Simulation summary

With r2SCAN+rVV10, we obtain for Sc2AsTe (R-3m, #166) an atomic volume of 23 Å^3/atom.

Calculations on C12H12F5NO4Ti (P-1, #2) with r2SCAN+rVV10 yield an atomic volume of 9 Å^3/atom.

Calculations on Cu6Zn5In (Cmmm, #65) with r2SCAN meta-GGA yield an atomic volume of 13 Å^3/atom.

Calculations on Y4GaSi3 (Cm, #8) with PET-OMat-S (machine-learned potential) yield an atomic volume of 22 Å^3/atom.

Calculations on InSnI3 (R-3, #148) with HSE06+D3 yield an atomic volume of 42 Å^3/atom.

With r2SCAN+rVV10, we obtain for PtTe2Br (C2/m, #12) an atomic volume of 26 Å^3/atom.

With r2SCAN meta-GGA, we obtain for FeCoAl3 (P4/mmm, #123) an atomic volume of 12 Å^3/atom.

With r2SCAN meta-GGA, we obtain for Ag2InSn (P4/mmm) an atomic volume of 21 Å^3/atom.